Calculations on Mg₃Ag₅ (P4/mmm) with r2SCAN yield a L* (CIELAB colour) of 92, an a* of 3, a CIELAB b* of 12 and a C* (CIELAB color) of 12.

Calculations on a silicon-on-aluminum substitution (Si_Al) in ZnAlAsS (R3m) with HSE06 yield a (0/+) CTL above the VBM of 2.24 eV and a donor ionization energy (0/+) of 0.03 eV.

With r2SCAN+U, we obtain for wurtzite MnO (P63mc) (at 300 K) a cubic anharmonic force as a percentage of the harmonic force at classical thermal displacements of 24, a percentage share of four-phonon interactions in the scattering of heat-conducting phonons of 23 and a Wigner coherence term as a percentage of total κL of 0.00.

With r2SCAN, we obtain for Ba₃NdRu₂O₉ (P6₃/m) (remark: 4f levels left out) a theoretical band gap of 0.61 eV.

With r2SCAN, we obtain for Na₃Pu₄O₁₂ (P1̄) a spin contribution to the total magnetic moment with SOC of 4.71 μB per formula unit.

Calculations on AgPu(SO₄)₂ (C2/m) with r2SCAN shifted to the HSE06 gap yield a zero-frequency electronic refractive index of 1.66, a clamped-ion dielectric permittivity ε(∞) of 2.77, an optical constant n at 589 nm of 1.68, a double refraction at long wavelengths of 0.033, a birefringence at a wavelength of 589 nm of 0.034 and an Abbe coefficient of 65.

With HSE06, we obtain for a (100)-oriented surface of YRuSi (P4/nmm) (film thickness 10.4 Å) a theoretical band gap of 0.00 eV.

Calculations on AgAlO2 (P63/mmc) with r2SCAN yield a bulk modulus B of 175 GPa.

Calculations on Ag₂ZnO₄ (I4₁/a) with r2SCAN (remark: has imaginary modes) yield a clamped-ion dielectric permittivity ε(∞) of 10.3, a refraction index of 3.21, a linear birefringence of 0.381, a sub-bandgap reflectance of 0.275, an αe of 14.6 Å³ per formula unit and a wavenumber of the highest-lying longitudinal polar phonon of 643 cm^-1.

Calculations on a neutral manganese-site vacancy (V_Mn) in Rb₂NaMnH₆ (P3̄m1) (60-atom host supercell, chemical potentials taken from the elemental phases) with HSE06 (remark: doubtful: it includes the strain energy of another functional's geometry) yield an energy of formation of 1.77 eV.

With r2SCAN+rVV10, we obtain for ScNi₂(100) covered by WP₂(010) a separation work of 4.03 J m-2, a shortest interatomic distance across the interface of 2.06 Å and a work function of the film minus that of the substrate of 1.20 eV.

Calculations on CrSBr(001) on rhombohedral Al₂O₃(011̄2) with r2SCAN+rVV10 with HSE06 band edges yield a valence band offset Ev(film) − Ev(substrate) of 0.820 eV and a conduction band offset Ec(film) − Ec(substrate) of -5.64 eV.